Computed values

Hf2Pd3Ag (space group P4mm)
functional: r²SCAN
unit cell volume (6 atoms): 103.2 Å³

Ca3Al2In4 (space group C2/m)
functional: HSE06
remark: doubtful: this method may have relaxed the cell to another structure than the given one
unit cell volume: 470.9 Å³
number of atoms in the cell: 18

yttrium phosphide (space group Fm-3m)
functional: CHGNet 0.3.0 (machine-learned potential)
volume of the unit cell: 183.0 Å³
number of atoms in the cell: 8

ScNbS4 (space group P2/m)
functional: optB88-vdW
unit cell volume: 126.4 Å³
number of formula units Z: 1
volume per atom: 21.06 Å³

defect chalcopyrite HgIn2Te4
functional: r2SCAN+rVV10
unit-cell volume (Z = 2): 492.0 Å³

rutile hafnium oxide
functional: CHGNet 0.3.0 (machine-learned potential)
conventional cell volume: 76.33 Å³
number of atoms in the cell: 6

lithium azide (space group Pa-3)
functional: r²SCAN
unit cell volume (16 atoms): 171.2 Å³

InSc3O6 (space group R-3)
functional: r2SCAN+D3(BJ)-ATM
unit cell volume (hexagonal axes): 712.9 Å³
number of atoms in the cell: 60
volume per atom: 11.88 Å³

Sr2ScTaO6 (space group P4/mmm)
functional: PBEsol
volume of the conventional unit cell: 132.1 Å³
number of formula units Z: 1

orthorhombic cobalt monophosphide
functional: rev-vdW-DF2
unit cell volume: 91.12 Å³
number of formula units Z: 4

YAlGe (space group I4_1md)
functional: PBE
unit cell volume: 253.1 Å³
number of atoms in the cell: 12

C16H12FNO2S (space group P-1)
functional: r2SCAN+rVV10
cell volume V (Z = 2): 642.2 Å³
volume per atom: 9.730 Å³

calcium magnesium nitride (space group P-3m1)
functional: PBEsol
unit cell volume: 65.12 Å³
number of formula units Z: 1
volume per atom: 13.02 Å³

LiNi2FeO4 (space group I-4m2)
functional: r2SCAN+U
cell volume (16 atoms): 142.4 Å³

Ca2HgZnTe4 (space group R3m)
functional: vdW-DF2
volume of the unit cell (hexagonal axes): 995.1 Å³
number of formula units Z: 3
volume per atom: 41.46 Å³

SrMgAu2Zn2 (space group P-3m1)
functional: r²SCAN
cell volume (Z = 1): 126.4 Å³

InTaN2O (space group C2/m)
functional: PBEsol
conventional cell volume: 242.2 Å³
number of formula units Z: 4
volume per atom: 12.11 Å³

YScN2 (space group C2/m)
functional: PBE
unit-cell volume (Z = 4): 210.9 Å³
volume per atom: 13.18 Å³

LaGa6 (space group C2/m)
functional: r²SCAN
volume of the unit cell (14 atoms): 285.9 Å³

Ca2PbTe3 (space group Immm)
functional: optPBE-vdW
cell volume (12 atoms): 408.5 Å³

TiNbPd8 (space group P4/m)
functional: PBEsol
unit cell volume: 147.5 Å³
number of atoms in the cell: 10
volume per atom: 14.75 Å³

BiN2F5 (space group Immm)
functional: r2SCAN+D3(BJ)
conventional cell volume: 282.2 Å³
number of formula units Z: 2
volume per atom: 17.64 Å³

Sr2CoOsO6 (space group P-1)
functional: r²SCAN
unit cell volume: 248.8 Å³
number of formula units Z: 2

Co7Al8 (space group P4/m)
functional: r²SCAN
unit-cell volume (Z = 2): 348.9 Å³

Tl11CuPa4F32 (space group C2)
functional: PBE0
conventional cell volume: 1888 Å³
number of formula units Z: 2
volume per atom: 19.67 Å³

Ti2NiPt (space group P4mm)
functional: LDA
conventional cell volume: 55.95 Å³
number of atoms in the cell: 4

Ni2ZnGe (space group Fm-3m)
functional: MACE-MPA-0 (machine-learned potential)
unit cell volume (16 atoms): 197.8 Å³
volume per atom: 12.36 Å³

ZrV2 (space group I4/mmm)
functional: PBEsol
unit cell volume: 96.09 Å³
number of formula units Z: 2

SrMgCu2 (space group R-3m)
functional: PBEsol
conventional cell volume (hexagonal axes): 266.8 Å³
number of formula units Z: 3

La3Bi5O12 (space group I-43m)
functional: r2SCAN+U
conventional cell volume: 1464 Å³
number of atoms in the cell: 80

InAl2GaP2Sb2 (space group P1)
functional: r²SCAN
unit cell volume: 205.6 Å³
number of formula units Z: 1

NaCaPtSn (space group F-43m)
functional: r²SCAN
volume of the conventional unit cell (16 atoms): 332.2 Å³